Calculated properties

Calculations on Na3YbBr6 [C2] with r2SCAN+rVV10 yield a cell volume V (20 atoms) of 591.6 Å³.
With DFT (r2SCAN), we obtain for orthorhombic In2Ni [Fddd] a cell volume V of 877.0 Å³ and a number of atoms in the cell of 48.
Calculations on monoclinic Pd9Ni2MgTe2 [C2/m] with DFT (r2SCAN) yield a cell volume V of 1811 Å³, a number of atoms in the cell of 112 and a volume per atom of 16.17 Å³.
With DFT (PBEsol), we obtain for HfTiGe2 [P21/m] a cell volume V of 134.2 Å³ and a number of atoms in the cell of 8.
With DFT (PBEsol), we obtain for RhGe [Pnma] a cell volume V of 118.6 Å³ and a number of atoms in the cell of 8.
Calculations on PtSn4 [Ccce] with rSCAN yield a cell volume V of 479.6 Å³ and a number of atoms in the cell of 20.
With DFT (r2SCAN), we obtain for cubic Ba4KB3N6 [Im-3m] a cell volume V of 521.6 Å³ and a number of formula units Z of 2.
With DFT (r2SCAN), we obtain for monoclinic NbRbCs2Se3Te [Cm] a cell volume V of 661.4 Å³, a number of atoms in the cell of 16 and a volume per atom of 41.34 Å³.
With MS-B86bl, we obtain for IrAl2 [P-62m] a cell volume V of 130.8 Å³ and a number of formula units Z of 3.
With DFT (PBEsol), we obtain for trigonal Ga2AgAu2Sc [P-3m1] a cell volume V (6 atoms) of 103.1 Å³ and a volume per atom of 17.18 Å³.
With r2SCAN+rVV10, we obtain for orthorhombic FeMn3 [Immm] a cell volume V (Z = 2) of 99.12 Å³.
With DFT (r2SCAN), we obtain for orthorhombic NiRb2Sb2 [Cmcm] a cell volume V (20 atoms) of 687.2 Å³ and a volume per atom of 34.36 Å³.
Calculations on HfNiSi4 [P2/c] with DFT (PBEsol) yield a cell volume V of 175.4 Å³, a number of atoms in the cell of 12 and a volume per atom of 14.62 Å³.
With AM05, we obtain for monoclinic W3Ta2Ti [P2/m] a cell volume V (6 atoms) of 97.36 Å³.
Calculations on rhombohedral Hg3Mg4Se3Te4 [R3m] with DFT (r2SCAN) yield a cell volume V (hexagonal axes, 42 atoms) of 1315 Å³.
Calculations on Ag2SbOF5 [Imm2] with DFT (r2SCAN) yield a cell volume V of 338.2 Å³ and a number of atoms in the cell of 18.
With optB86b-vdW, we obtain for hexagonal Pt6CaB2 [P6/mmm] a cell volume V (9 atoms) of 147.7 Å³.
Calculations on tetragonal C3Si [P-4m2] with Tersoff (force field) yield a cell volume V of 35.12 Å³, a number of formula units Z of 1 and a volume per atom of 8.781 Å³.
With DFT (r2SCAN), we obtain for tetragonal PbHg2SiP4 [I-4] a cell volume V (16 atoms) of 383.4 Å³.
With DFT (r2SCAN), we obtain for tetragonal Cu3PdLa2As4 [P-4m2] a cell volume V of 187.0 Å³ and a number of formula units Z of 1.
Calculations on Sn3SSe2 [Immm] with rev-vdW-DF2 yield a cell volume V (Z = 2) of 328.9 Å³.
With r2SCAN+rVV10, we obtain for Hf2WO7 [P21/c] a cell volume V of 487.6 Å³, a number of atoms in the cell of 40 and a volume per atom of 12.19 Å³.
With r2SCAN+rVV10, we obtain for orthorhombic BiTlO3 [Pca21] a cell volume V (20 atoms) of 320.4 Å³.
With r2SCAN+rVV10, we obtain for hexagonal SnC [P-6m2] a cell volume V (2 atoms) of 28.54 Å³.
Calculations on Fe2Ge3 [P-4c2] with DFT (LDA) yield a cell volume V (Z = 4) of 257.6 Å³.
Calculations on monoclinic ZnMg2Si3N6 [Cm] with PBE+D3(BJ) yield a cell volume V (24 atoms) of 255.9 Å³.
Calculations on triclinic B4As4S7 [P-1] with r2SCAN+rVV10 yield a cell volume V (Z = 2) of 602.1 Å³.
With PET-OMat-S (machine-learned potential), we obtain for orthorhombic MoNbB2 [Pmc21] a cell volume V of 87.82 Å³ and a number of formula units Z of 2.
With r2SCAN+SOC, we obtain for orthorhombic SnAg2 [Cmcm] a cell volume V (12 atoms) of 237.8 Å³ and a volume per atom of 19.82 Å³.
With r2SCAN+SOC, we obtain for tetragonal Pb2Ru [P4/mmm] a cell volume V of 72.21 Å³, a number of atoms in the cell of 3 and a volume per atom of 24.07 Å³.
With DFT (r2SCAN), we obtain for tetragonal AuFeLi2As2 [P-4m2] a cell volume V (Z = 1) of 107.2 Å³.
With GFN1-xTB (tight binding), we obtain for trigonal MoNbS3Se [P3m1] a cell volume V (Z = 1) of 104.4 Å³ and a volume per atom of 17.40 Å³.